When In$_{4}$NiPa$_{2}$Te$_{2}$ (I4/mmm, no. 139) is calculated with r²SCAN, the volume of the unit cell is 456.3 Å³ and the number of formula units Z is 2. When Cu$_{4}$Na$_{3}$O$_{8}$ (C2/m, no. 12) is calculated with r²SCAN, the volume of the unit cell is 356.1 Å³ and the number of formula units Z is 2. We ran GGA-PBEsol on Co$_{2}$Mn$_{3}$ (C2/c, no. 15) and found that its volume of the unit cell is 201.5 Å³ and its number of formula units Z is 4. When Na$_{2}$KH$_{3}$ (Immm, no. 71) is calculated with LDA, the volume of the unit cell is 191.0 Å³ and the number of atoms in the cell is 12. When Sn$_{4}$BiCa$_{12}$NaTe$_{18}$ (P4/mmm, no. 123) is calculated with r²SCAN, the volume of the unit cell is 1176 Å³, the number of formula units Z is 1 and the volume per atom is 32.66 Å³. We ran PET-OMat-S (machine-learned potential) on Zn2SnGeN4 (Pc) and found that its volume of the unit cell is 205.4 Å³ and its number of formula units Z is 2. When Mn3TeO6 (R-3) is calculated with r2SCANh, the volume of the unit cell (hexagonal axes, 60 atoms) is 719.4 Å³ and the volume per atom is 11.99 Å³. When metacinnabar (HgS) is calculated with Stillinger-Weber (force field), the volume of the unit cell (Z = 4) is 201.0 Å³. When rock-salt NaCl (Fm-3m) is calculated with SevenNet-0 (machine-learned potential), the volume of the unit cell (8 atoms) is 184.0 Å³. When LiEuH3 (Pm-3m) is calculated with GGA-PBE, the volume of the unit cell (Z = 1) is 51.35 Å³ and the volume per atom is 10.27 Å³. When BiRuFe2O6 (R3) is calculated with GGA-PBEsol, the volume of the unit cell (hexagonal axes) is 341.1 Å³ and the number of formula units Z is 3. We ran r2SCANh on Cu$_{2}$O$_{5}$S (Fddd, no. 70) and found that its volume of the unit cell (64 atoms) is 704.6 Å³ and its volume per atom is 11.01 Å³.